| formula | symmetry | theory | ΔE<sub>hull</sub> [meV atom⁻¹] | E<sub>coh</sub> [eV per atom] | D(E<sub>F</sub>) [per eV per atom] | Sommerfeld parameter γ from the bare DOS at E<sub>F</sub> [mJ/(mol K²)] | density [g/cm3] | energy of formation including the spin-orbit interaction [eV per atom] |
|---|---|---|---|---|---|---|---|---|
| ScPd<sub>6</sub>Te | P4/mmm | r2SCAN meta-GGA | 54 | 4.39 | 0.50 | 9.44 | 10.4 | -0.521 |